Simulation summary

crystal, space group, theory, remark, total magnetization [μB per formula unit]
ZrTiAs2, P63mc, DFT (r2SCAN), -, 0.00
RbAlF4, No. 127, r2SCAN+rVV10, -, 0.00
PrCuAl3, No. 107, DFT (r2SCAN), 4f moments left out, 0.00
Na3Ag2AuS3, No. 63, DFT (r2SCAN), -, 0.00
BaSr3Cr4O12, P1, DFT (r2SCAN), another spin order may be lower, 8.0
Zn2InPN4, Pmn21, hybrid DFT (HSE06), -, 0.00
LiLaO, P4/nmm, vdW-DF3-opt2, -, 0.00
Mn3ReN4, No. 215, DFT (r2SCAN), the magnetic order is undecided, 0.00